DFT results

Task: estimate the r2SCAN meta-GGA result for a hafnium dopant on a zirconium site adjacent to an aluminum dopant on a zirconium site (Hf_Zr–Al_Zr) in monoclinic ZrO2 [P21/c] (remark: the host may rearrange around Al_Zr–Hf_Zr(+1); the host may rearrange around Al_Zr(+1)).
Answer: binding energy (positive if they attract) (Al_Zr(+1) + Hf_Zr(0) → Al_Zr–Hf_Zr(+1)) 0.02 eV

Q: What does PBE0 give for a hydrogen interstitial defect adjacent to a phosphorus dopant on a silicon site (H_i–P_Si) in zircon-type HfSiO4 (remark: some electrons of P_Si–H_i(-4) may be the host's own; some electrons of P_Si(-3) may be the host's own)?
A: The binding energy (positive if they attract) (P_Si(-3) + H_i(-1) → P_Si–H_i(-4)) is -0.14 eV.

Task: estimate the HSE06 hybrid DFT result for a vacant oxygen site adjacent to a vacant oxygen site (Va_O–Va_O) in A-La2O3 (remark: v_O–v_O(+4) may not be converged).
Answer: binding energy (positive if they attract) (Fermi level at the host's own trapped hole's level) -0.80 eV and binding energy (positive if they attract) (Fermi level at mid-gap) -0.80 eV

Q: What does HSE06 hybrid DFT give for a vacant boron site adjacent to a carbon dopant on a nitrogen site (Va_B–C_N) in h-BN (remark: C_N–v_B(-3) may not be converged; C_N–v_B can rearrange into a lower defect; v_B(-3) may not be converged; v_B can rearrange into a lower defect)?
A: The binding energy (positive if they attract) (Fermi level at the conduction band's bottom) is -1.74 eV.

Q: What does HSE06 hybrid DFT give for an oxygen interstitial defect adjacent to aluminum at a substitutional site (O_i–Al_Ge) in Ge?
A: The binding energy (positive if they attract) (Al_Ge(-1) + O_i(0) → Al_Ge–O_i(-1)) is 0.72 eV.

Task: estimate the HSE06 hybrid DFT result for a nitrogen dopant on an oxygen site adjacent to an indium dopant on a tin site (N_O–In_Sn) in cassiterite (SnO2) (remark: N_O(+4) may not be converged; the host may rearrange around N_O(+4)).
Answer: binding energy (positive if they attract) (In_Sn(-1) + N_O(+4) → In_Sn–N_O(+3)) 2.68 eV

Q: What does PBE0 give for a barium dopant on a hafnium site adjacent to a barium dopant on a hafnium site (Ba_Hf–Ba_Hf) in m-HfO2 (remark: the host may rearrange around Ba_Hf(0))?
A: The binding energy (positive if they attract) (Ba_Hf(0) + Ba_Hf(0) → Ba_Hf–Ba_Hf(0)) is 1.98 eV.

Task: estimate the HSE06 hybrid DFT result for Mg on Ga's site next to interstitial H in zinc-blende GaAs [F-43m].
Answer: binding energy (positive if they attract) (Fermi level at the valence band's top) 0.62 eV, binding energy (positive if they attract) (Fermi level at mid-gap) 0.62 eV, binding energy (positive if they attract) (Fermi level at the conduction band's bottom) -0.15 eV and binding energy (positive if they attract) (between neutral defects) 1.97 eV

Q: What does HSE06 hybrid DFT give for a nitrogen dopant on an oxygen site adjacent to an aluminum dopant on a zinc site (N_O–Al_Zn) in ZnGaInO4 [P2/m] (alloy in an ordered configuration) (remark: Al_Zn–N_O(+5) has rearranged away from the named sites; Al_Zn–N_O(+5) may not be converged; the host may rearrange around Al_Zn–N_O(+5); N_O(+4) may not be converged)?
A: The binding energy (positive if they attract) (Al_Zn(+1) + N_O(+4) → Al_Zn–N_O(+5)) is -1.94 eV.

Q: What does HSE06 hybrid DFT give for Si on Ga's site next to interstitial F in wurtzite GaN [P63mc] (remark: F_i can rearrange into a lower defect)?
A: The binding energy (positive if they attract) (Si_Ga(+1) + F_i(-1) → Si_Ga–F_i(0)) is 0.48 eV.

Q: What does HSE06 hybrid DFT give for a nitrogen dopant on an oxygen site adjacent to a nitrogen dopant on an oxygen site (N_O–N_O) in sapphire (Al2O3)?
A: The binding energy (positive if they attract) (Fermi level at mid-gap) is -0.45 eV, the binding energy (positive if they attract) (Fermi level at the conduction band's bottom) is -0.45 eV and the binding energy (positive if they attract) (between neutral defects) is 0.98 eV.

Task: estimate the HSE06 hybrid DFT result for an oxygen interstitial defect adjacent to a phosphorus dopant on a germanium site (O_i–P_Ge) in zinc blende SiGe [F-43m] (alloy in an ordered configuration).
Answer: binding energy (positive if they attract) (P_Ge(+1) + O_i(0) → P_Ge–O_i(+1)) 0.32 eV and binding energy (positive if they attract) (P_Ge(+1) + O_i(0) + 2 e⁻ → P_Ge–O_i(-1)) 0.63 eV

Task: estimate the HSE06 hybrid DFT result for a magnesium dopant on a silicon site adjacent to a boron dopant on a silicon site (Mg_Si–B_Si) in alpha-quartz SiO2 [P3221] (remark: the host may rearrange around Mg_Si(0)).
Answer: binding energy (positive if they attract) (between neutral defects) 2.96 eV

Task: estimate the HSE06 hybrid DFT result for Ga on Hf's site next to Ti on Hf's site in HfZrO4 [Pc] (an ordered alloy) (remark: some electrons of Ga_Hf–Ti_Hf(-4) may be the host's own; the host may rearrange around Ga_Hf–Ti_Hf(-4); some electrons of Ga_Hf(-3) may be the host's own; the host may rearrange around Ga_Hf(-3)).
Answer: binding energy (positive if they attract) (Fermi level at the conduction band's bottom) -0.68 eV

Task: estimate the HSE06 hybrid DFT result for indium at a substitutional site adjacent to gallium at a substitutional site (In_Si–Ga_Si) in Si.
Answer: binding energy (positive if they attract) (Fermi level at the valence band's top) 0.98 eV, binding energy (positive if they attract) (Fermi level at mid-gap) -0.02 eV, binding energy (positive if they attract) (Fermi level at the conduction band's bottom) -0.63 eV and binding energy (positive if they attract) (between neutral defects) 0.98 eV

Task: estimate the HSE06 hybrid DFT result for a zirconium dopant on an yttrium site adjacent to a silicon dopant on an yttrium site (Zr_Y–Si_Y) in cubic Y2O3.
Answer: binding energy (positive if they attract) (Si_Y(+2) + Zr_Y(+1) → Si_Y–Zr_Y(+3)) -0.24 eV, binding energy (positive if they attract) (Si_Y(+1) + Zr_Y(+1) → Si_Y–Zr_Y(+2)) -0.07 eV, binding energy (positive if they attract) (Si_Y(-1) + Zr_Y(+1) → Si_Y–Zr_Y(0)) 0.57 eV, binding energy (positive if they attract) (Si_Y(-1) + Zr_Y(0) → Si_Y–Zr_Y(-1)) 0.62 eV and binding energy (positive if they attract) (Si_Y(-1) + Zr_Y(-1) → Si_Y–Zr_Y(-2)) 0.47 eV